DFT results

Within TM, CsBe4As2P (No. 12) is found to have a unit-cell volume (16 atoms) of 279.2 Å³ and a volume per atom of 17.45 Å³.

HfZrTi2Pd4Cu4Ga4 (No. 121) was studied in DFT (r2SCAN), where its unit-cell volume equals 476.1 Å³, its number of formula units Z equals 2 and its volume per atom equals 14.88 Å³.

xenotime erbium orthophosphate was studied in revTPSS, where its unit-cell volume (Z = 4) equals 282.2 Å³ and its volume per atom equals 11.76 Å³.

TiMoN2 (No. 194) was studied in PET-OMat-S (machine-learned potential), where its unit-cell volume (Z = 2) equals 78.81 Å³.

CdTlIn3As4Se (No. 160) was studied in MACE-MPA-0+D3(BJ) (machine-learned potential), where its unit-cell volume (hexagonal axes, 30 atoms) equals 872.4 Å³.

Within hybrid DFT (HSE06), CuAgAl2Se2Te2 (No. 1) is found to have a unit-cell volume of 209.1 Å³ and a number of atoms in the cell of 8.

Within PW91, ordered In0.5Ga0.5Sb (No. 156) is found to have a unit-cell volume of 131.9 Å³ and a number of atoms in the cell of 4.

La2PI2 (No. 164) was studied in vdW-DF-cx, where its unit-cell volume (Z = 1) equals 171.9 Å³.

Within PET-OMat-S (machine-learned potential), zinc aluminum selenide (No. 111) is found to have a unit-cell volume of 172.0 Å³, a number of atoms in the cell of 7 and a volume per atom of 24.57 Å³.

hexagonal titanium diboride was studied in DFT (PBE), where its unit-cell volume (Z = 1) equals 25.68 Å³.

Mg3Be4Te7 (No. 5) was studied in DFT (r2SCAN), where its unit-cell volume (Z = 2) equals 755.4 Å³.

Within DFT (r2SCAN), Ba5Ga (No. 123) is found to have a unit-cell volume of 331.1 Å³ and a number of atoms in the cell of 6.